[HSEsol] tetragonal Mg27Cd8SnTe36 (#115): theoretical E_g (with SOC) = 1.49 eV, mass density = 4.31 g/cm^3, decomposition energy (negative if stable) = 18 meV atom⁻¹
[DFT-PBEsol] cubic InAlO3 (#221): bulk modulus B = 195 GPa
[r2SCAN with HSE06 band edges] cubic YAlF6 (#225), O(F), in the growth that favours it most: energy of formation for net charge 0 with the electron chemical potential at the VBM = 2.00 eV, energy of formation for net charge -1 with the electron chemical potential at the VBM = 6.76 eV
[DFT-PBEsol] MnIr3Al2 (P4/mmm), neutral Mn vacancy, 24-atom cell: density of states within about 0.4 eV of the Fermi energy = 0.450 states/eV per atom, spin polarisation in the vicinity of the Fermi level = 19.64 %, total spin moment m_s of the cell = 3.131 μ_B, largest atomic spin magnetic moment = 3.115 μ_B
[DFT-r2SCAN] (1 1 0)-oriented monoclinic Ca2Ir2Ge surface (#15), Ca termination above Ir: Ca surface-atom displacement along the outward normal, referenced to the slab center = -0.19 Å
[r2SCAN+rVV10 with HSE06 band edges] film of monoclinic La2Si2O7(011) on cubic Si(110): valence band offset ΔE_v (positive if lower in the substrate) = -2.55 eV, conduction band offset ΔE_c (positive if lower in the substrate) = 3.28 eV
[DFT-HSE06] Sn3Ge2S10 (P-3m1): theoretical minimum direct energy gap = 1.857 eV
[DFT-r2SCAN] tetragonal La2NiPd4Sb3 (#115): nearest-neighbour Ni–Pd distance = 2.58 Å, nearest-neighbour Pd–Sb distance = 2.58 Å, nearest-neighbour La–Sb distance = 3.44 Å
[DFT-r2SCAN] monoclinic Tl2Ag2PtO6 (#12): density-of-states mass of conduction electrons = 0.58 mₑ, 300 K effective density of conduction-band states N_C = 1.1e+19 cm⁻³, E_CB2 − E_CB1 = 2.52 eV, hole effective mass m_h* = 2.7 mₑ, density of states effective mass of holes = 6.7 mₑ, effective density of states at the valence band edge at 300 K = 4.3e+20 cm⁻³
[GW (G0W0@r2SCAN)] ZnO (R3m): QP renormalization factor Z_VBM = 0.75, spectral weight of the quasiparticle peak at the CBM = 0.82
[revTPSS] cubic Ti3SnO8 (#215), on the lattice of Zr3SnO8: theoretical minimum direct energy gap = 2.045 eV
[DFT-r2SCAN] trigonal GaAl(PO4)2 (#152): net magnetization = 0.0 μ_B/atom
[r2SCAN+rVV10] triclinic CsGdCl4 (#2): cell volume per atom = 30 Å³/atom
[DFT-r2SCAN] tetragonal LaRuGa (#129): occupation n_5d per La atom = 2.0, normalized first moment of the occupied La 5d projected density of states about E_F = -2.29 eV, occupation n_4f per La atom = 0.2, normalized first moment of the occupied La 4f projected density of states about E_F = -1.65 eV, occupation n_4d per Ru atom = 7.4, normalized first moment of the occupied Ru 4d projected density of states about E_F = -2.13 eV
[DFT-r2SCAN] tetragonal LaCo4B4 (#86): Poisson's ratio (μ) = 0.27, mass density = 7.33 g/cm^3, hydrostatic bulk modulus = 216 GPa, A_U = 0.21
[DD-RSH-CAM] Zn3Te2Se (Cc), Se on Zn's site, site 4a at 0.03 0.42 0.02 (remark: further charges may be stable): double donor level (2+/+) above E_v = 0.20 eV, double donor level (2+/+) below E_c = 2.52 eV, donor level (+/0) above E_v = 0.55 eV, donor level (+/0) below E_c = 2.17 eV, transition level (0/2-) above E_v = 1.56 eV, transition level (0/2-) below E_c = 1.17 eV